Formula & Symmetry & Functional & Result \\
\hline
Mn2OF3 & C2/m & r²SCAN+U & Mn–O nearest-neighbor distance 1.86 Å; Mn–F nearest-neighbor distance 2.00 Å \\
C$_{24}$H$_{31}$KN$_{4}$O$_{16}$ & P$\bar{1}$, no. 2 & r²SCAN+rVV10 & C–H nearest-neighbor distance 1.08 Å; O–H nearest-neighbor distance 1.20 Å; O–N nearest-neighbor distance 1.23 Å; C–O nearest-neighbor distance 1.29 Å; shortest C–C bond length 1.37 Å; K–O nearest-neighbor distance 2.69 Å \\
PdPt$_{3}$In$_{4}$ & R3, no. 146 & DFT (r2SCAN) & Pt–In nearest-neighbor distance 2.75 Å; Pd–In nearest-neighbor distance 2.76 Å \\
AlI$_{4}$ & P$\bar{1}$, no. 2 & r²SCAN+rVV10 & Al–I nearest-neighbor distance 2.47 Å; shortest I–I bond length 2.74 Å \\
LiBaHf$_{2}$F$_{11}$ & I4/m, no. 87 & DFT (r2SCAN) & Li–F nearest-neighbor distance 1.94 Å; Hf–F nearest-neighbor distance 2.00 Å; Ba–F nearest-neighbor distance 2.82 Å \\
K2PuO4 & I4/mmm & r²SCAN+U & Pu–O nearest-neighbor distance 1.88 Å; K–O nearest-neighbor distance 2.71 Å \\
MnIn$_{2}$SnI$_{6}$ & R3, no. 146 & r²SCAN+U+rVV10 & Mn–I nearest-neighbor distance 2.88 Å; Sn–I nearest-neighbor distance 3.11 Å; In–I nearest-neighbor distance 3.47 Å \\
YZnAl$_{2}$ & Cmcm, no. 63 & DFT (r2SCAN) & Zn–Al nearest-neighbor distance 2.51 Å; Y–Zn nearest-neighbor distance 3.04 Å \\